Task: estimate the DFT (r2SCAN) result for Eu3Ag2 (P4/mbm).
Answer: saturation magnetization 1.70 T and spin polarization ratio at the Fermi level 43 %

Q: What does r2SCAN+rVV10 give for FrZnAmSe3 (Cmcm)?
A: The saturation magnetization is 0.37 T and the spin polarization ratio at the Fermi level is 100 %.

Q: What does r2SCAN+rVV10 give for Rb4Pu3ZrS8 (R-3m)?
A: The saturation magnetization is 0.43 T and the spin polarization ratio at the Fermi level is 100 %.

Task: estimate the DFT (r2SCAN) result for Cu4FeSe4 (I-42m).
Answer: saturation magnetization 0.27 T and spin polarization ratio at the Fermi level 100 %

Task: estimate the r2SCAN+U result for Rb2KPuF6 (P21/c).
Answer: saturation magnetization 0.28 T

Q: What does r2SCAN+U give for Ba2YUO6 (I4/m)?
A: The saturation magnetization is 0.071 T.

Q: What does DFT (r2SCAN) give for Sc12TiAl3 (P4/mmm)?
A: The saturation magnetization is 0.098 T and the spin polarization ratio at the Fermi level is 71 %.

Q: What does r2SCAN+rVV10 give for C13H11CoNO6 (P-1)?
A: The saturation magnetization is 0.12 T.

Q: What does DFT (r2SCAN) give for Fe2Ni3Pt2 (C2/m)?
A: The saturation magnetization is 1.22 T and the spin polarization ratio at the Fermi level is -68 %.

Task: estimate the DFT (r2SCAN) result for Na3Sr2NpO6 (C2/m).
Answer: saturation magnetization 0.13 T

Q: What does r2SCAN+U give for La8CoMn7O24 (Pm-3m)?
A: The saturation magnetization is 0.69 T and the spin polarization ratio at the Fermi level is 100 %.

Q: What does r2SCAN+U give for Ra2VF6 (P21/c)?
A: The saturation magnetization is 0.21 T.